Simulation summary

crystal, space group, case, theory, remark, result
Cu12Ge3Si, P4/mmm, -, r2SCAN, -, average Cu Bader charge 0.03 e; average Ge Bader charge -0.12 e; average Si Bader charge 0.02 e
C6H6N4NiS2, P212121, -, r2SCAN+rVV10, -, Ni magnetic moment 1.58 μ_B
SnFe₅, "C2/m, no. 12", -, r2SCAN, -, K0 153 GPa
Sn₃SeS₂, "P3̄m1, no. 164", -, r2SCAN+rVV10, -, DOS(EF) 0.015 per eV per atom
TbH₂I, "R3̄m, no. 166", -, r2SCAN+rVV10 shifted to the HSE06 gap, 4f levels left out, calculated absorption onset relative to the band gap 0.39 eV; energy at which direct absorption first reaches 10 per micrometre 2.66 eV; direct absorption coefficient at 589 nm 0.00 per μm; η_max of an ideal 0.5 μm thick solar cell (direct transitions only) 7.8 %
SrCa2Co3N3, Cmmm, -, r2SCAN, -, rigidity modulus 57 GPa; elastic modulus (E) 142 GPa
RhYAs, "P2₁/m, no. 11", -, r2SCAN, -, 4d-projected local density of states at the Fermi level per eV per yttrium atom 0.43; 4d-projected local density of states at the Fermi level per eV per rhodium atom 0.89; 4s-projected local density of states at the Fermi level per eV per arsenic atom 0.014; 4p-projected local density of states at the Fermi level per eV per arsenic atom 0.35
Sr2AgGa, P4/mmm, -, PET-OMat-S (machine-learned potential), -, isotropic shear modulus μ (Hill approximation) 19.12 GPa; E_Hill 47.01 GPa; second-order elastic constant C11 48.18 GPa; second-order elastic constant C12 18.53 GPa; second-order elastic constant C13 18.50 GPa; second-order elastic constant C33 53.43 GPa
MgSrPCl, "P3m1, no. 156", -, PET-OMAD-S+D3(BJ) (machine-learned potential), -, K0 49 GPa
CaO₂, "Pa3̄, no. 205", -, DD-RSH-CAM, -, calculated band gap 8.4 eV
ZrO2, -, "Ga migration by the interstitial mechanism, monoclinic, charge +1", RPA+ on r2SCAN's orbitals, this method missed its lab check, energy barrier to migration along [1 0 1] 2.73 eV
HfSiO₄, "I4₁/amd, no. 141", B–Al defect pair (B_Si–Al_Si), HSE06, the host may rearrange around Al_Si–B_Si(+1); Al_Si–B_Si can rearrange into a lower defect; shallow levels aren't counted, upper limit of the stable charge-state range 1 e
fcc Co(110) on top of rhombohedral CuAlO₂(011̄2), -, -, r2SCAN+rVV10, -, minimum atom–atom distance between film and substrate 2.04 Å; potential step due to the interface dipole 0.605 eV
InGa2PAs2, Cm, -, HSE06, -, calculated smallest valence-to-conduction band gap at the same k-point 1.179 eV; hole conductivity effective mass (directional harmonic mean) 0.155 m0
In₂MgCu₂S₅, "Cm, no. 8", -, r2SCAN + SOC, "The undoped crystal's own electrons and holes change the coefficient by 10 μV/K or more up to 10¹⁹ per cm³ at 600 K and up to 10¹⁹ at 900 K, and the second set's often at heavier doping and lower temperature too. Those values, of which some even have their sign reversed, hang on the gap, and on giving electrons and holes the same relaxation time. r2SCAN usually makes a gap too narrow", intrinsic Seebeck coefficient at 300 K with DOS scattering -658 uV/K; intrinsic Seebeck coefficient at 600 K with DOS scattering -326 uV/K; intrinsic Seebeck coefficient at 900 K with DOS scattering -219 uV/K
IrB(100) surface, "P4/nmm, no. 129", 17.1 Å thick film, r2SCAN+SOC, -, workfunction 5.0 eV
CsNaHgCl4, P21/m, -, r2SCAN+rVV10, -, energy above the convex hull 64 meV per atom; energy of cohesion 2.75 eV atom⁻¹; density 3.89 g/cc; E_form (SOC) -1.622 eV atom⁻¹
Ca3WO6, P21/c, electrons, r2SCAN + SOC, -, maximum PF/τ at 300 K with a Seebeck coefficient of at least 100 μV/K in magnitude 9.3 ×10¹⁰ W/(m K² s)
Ir₆NbTa, "P6̄m2, no. 187", "(0001) in-plane biaxial strain of +4.5%, no out-of-plane cell relaxation", r2SCAN, -, density of states within about 0.2 eV of the Fermi energy 0.414 states/eV per atom; elastic strain energy 132.7 meV per atom; average in-plane stress (tensile positive) 28.07 GPa
CaAl₄O₇(110) grown on monoclinic ZrO₂(110), -, -, r2SCAN+rVV10 with HSE06 band edges, -, valence band offset of CaAl₄O₇ with respect to ZrO₂ -0.0950 eV; conduction band offset of CaAl₄O₇ with respect to ZrO₂ 0.583 eV
Al₄TeSe₂S, "Pm, no. 6", -, MACE-MPA-0+D3(BJ) (machine-learned potential), -, frequency of the lowest Γ-point optical mode (negative values denote imaginary frequencies) 54.30 cm⁻¹
ZnAuBa₂, "R3m, no. 160", -, r2SCAN+rVV10, -, main component Vzz of the EFG tensor at Zn 7.27 ×10²¹ V/m²; ηQ(Zn) 0.00; magnitude of e²qQ/h at the Zn site 21.4 MHz; max. NQR freq. (Zn) 6.43 MHz
Ta₂SiO₇, "P2, no. 3", -, r2SCAN+rVV10, -, mean atomic volume 13 A^3/atom
GaRh₂Ta₂Sb, "I4̄2d, no. 122", free holes, HSE06 + SOC, -, Seebeck coefficient at 900 K and a carrier concentration of 1e+18 cm⁻³ 748 uV/K; Seebeck coefficient at 900 K and a carrier concentration of 1e+19 cm⁻³ 579 uV/K; Seebeck coefficient at 900 K and a carrier concentration of 1e+20 cm⁻³ 385 uV/K; Seebeck coefficient at 900 K and a carrier concentration of 1e+21 cm⁻³ 215 uV/K
"amorphous Al–Si–La–O–N (22.4 at.% Al, 12.2 at.% Si, 6.1 at.% La, 43.9 at.% O and 15.4 at.% N)", -, -, r2SCAN+rVV10, a learned potential made the glass, minimum thermal conductivity κ_min at 300 K from the Cahill model 1.2 W/mK; high-temperature minimum thermal conductivity (Cahill model) 1.4 W/mK; vL 6.47 km s⁻¹; transverse elastic wave velocity 3.53 km s⁻¹
InHfS2, R3m, -, r2SCAN, -, average Bader volume of In 30.8 Å3; average Bader volume of Hf 12.2 Å3; average Bader volume of S 25.9 Å3
InBa₂SbO₆, "Fm3̄m, no. 225", -, "r2SCAN, harmonic", -, "max. phonon freq. (r2SCAN) 750 cm⁻¹; lowest r2SCAN phonon frequency at zone-boundary points q = G/2 (negative if imaginary) 90 cm⁻¹; first phonon band gap edge ratio from r2SCAN (upper/lower, 1 when there is no gap) 1.1; r2SCAN phonon frequency for octahedral tilting (imaginary values given as negative) 59.4 cm⁻¹"
PtNa₂TeO₆, "P3̄1c, no. 163", for T = 600 K, r2SCAN, -, median heat-carrier MFP 14 nm; median group speed of heat-conducting phonon modes 2.8 km s⁻¹; thermal-conductivity-weighted median phonon lifetime 4.4 ps
sapphire (Al₂O₃), -, N–Cl defect pair (N_O–Cl_O), r2SCAN, -, metastable ε(3+/2+) − Ev -0.21 eV
PdSrTe, "I4₁md, no. 109", -, r2SCAN+rVV10, -, energy above the convex hull 104 meV per atom; energy of cohesion 4.22 eV atom⁻¹; density 6.65 g/cc; E_form (SOC) -1.246 eV atom⁻¹
Pt₂MoGeSi₂, "Pmc2₁, no. 26", -, r2SCAN, -, L* value 73; CIELAB red-green coordinate a* 2; b* value -1; chroma C* 2
Al₂NiAg₃La₂, "P3m1, no. 156", -, PET-OMat-S (machine-learned potential), -, heat of formation -0.3 eV atom⁻¹